{"compound": "tetragonal Mg2Nb2Zr", "space_group": "I4/mmm", "method": "DFT (r2SCAN)", "conventional cell volume [Å³]": 201.6, "number of atoms in the cell": 10}
{"compound": "hexagonal BiVSe4", "space_group": "P-6m2", "method": "PBE+D3(BJ)", "cell volume V [Å³]": 137.8, "number of atoms in the cell": 6}
{"compound": "trigonal WCr3Al2C2", "space_group": "P3m1", "method": "DFT (PBEsol)", "unit cell volume (8 atoms) [Å³]": 91.31, "volume per atom [Å³]": 11.41}
{"compound": "zinc-blende indium nitride", "method": "DFT (PBEsol)", "cell volume V [Å³]": 124.2, "number of atoms in the cell": 8}
{"compound": "hexagonal LiSnAs", "space_group": "P63mc", "method": "DFT (PBEsol)", "unit-cell volume (Z = 2) [Å³]": 130.1}
{"compound": "monoclinic ScGa2In3N6", "space_group": "Cm", "method": "DFT (PBEsol)", "unit-cell volume (24 atoms) [Å³]": 331.4}
{"compound": "monoclinic HfZr7C3N5", "space_group": "Cm", "method": "DFT (PBEsol)", "unit cell volume [Å³]": 386.8, "number of atoms in the cell": 32}
{"compound": "monoclinic Ba5Sr2Ca5", "space_group": "C2/m", "method": "DFT (r2SCAN)", "cell volume V [Å³]": 1295, "number of atoms in the cell": 24, "volume per atom [Å³]": 53.96}
{"compound": "hexagonal BiGaO3", "space_group": "P63/mmc", "method": "SevenNet-0 (machine-learned potential)", "unit cell volume [Å³]": 138.5, "number of atoms in the cell": 10}
{"compound": "orthorhombic Sm2MgGe2", "space_group": "Cmmm", "method": "DFT (r2SCAN)", "unit cell volume (Z = 4) [Å³]": 472.6}
{"compound": "tetragonal MnRhZn", "space_group": "I4mm", "method": "DFT (r2SCAN)", "unit cell volume [Å³]": 83.34, "number of atoms in the cell": 6, "volume per atom [Å³]": 13.89}
{"compound": "tetragonal MgBeTe2", "space_group": "I-42d", "method": "HSE06+D3", "volume of the conventional unit cell [Å³]": 417.9, "number of atoms in the cell": 16}
{"compound": "Heusler Ni2MnSn", "space_group": "Fm-3m", "method": "rev-vdW-DF2", "unit cell volume (Z = 4) [Å³]": 217.6}
{"compound": "FeO", "space_group": "I4/mmm", "method": "rMS-RPBEl", "remark": "not the ground state", "unit cell volume [Å³]": 40.81, "number of formula units Z": 2}
{"compound": "tetragonal BaSrZr2O6", "space_group": "P4/mmm", "method": "DFT (LDA)", "cell volume [Å³]": 140.6, "number of atoms in the cell": 10}
{"compound": "Ti4CoPd", "space_group": "Cmmm", "method": "hybrid DFT (HSE06)", "volume of the conventional unit cell [Å³]": 179.6, "number of atoms in the cell": 12, "volume per atom [Å³]": 14.97}
{"compound": "B2 TiBe", "method": "DFT (r2SCAN)", "unit cell volume (Z = 1) [Å³]": 25.10}
{"compound": "tetragonal Rb2AuI", "space_group": "P4/mmm", "method": "DFT (r2SCAN)", "cell volume V [Å³]": 156.9, "number of formula units Z": 1}
{"compound": "cubic ordered InSb0.75P0.25", "space_group": "P-43m", "method": "AM05", "conventional cell volume (8 atoms) [Å³]": 263.0}
{"compound": "tetragonal Ba3ZrRu2O9", "space_group": "P4/mmm", "method": "DFT (PBEsol)", "volume of the unit cell [Å³]": 199.6, "number of formula units Z": 1}
{"compound": "rhombohedral Ti4AlC2N3", "space_group": "R3m", "method": "GFN1-xTB (tight binding)", "cell volume (hexagonal axes) [Å³]": 267.9, "number of atoms in the cell": 30}
{"compound": "monoclinic Lu2WO6", "space_group": "P2/c", "method": "r2SCANh", "unit-cell volume (36 atoms) [Å³]": 427.3}
{"compound": "monoclinic C10H8N2", "space_group": "P21/c", "method": "HSE06+D3", "volume of the unit cell [Å³]": 420.9, "number of atoms in the cell": 40}
{"compound": "orthorhombic V2FeGe", "space_group": "Ama2", "method": "DFT (r2SCAN)", "unit cell volume [Å³]": 203.5, "number of atoms in the cell": 16}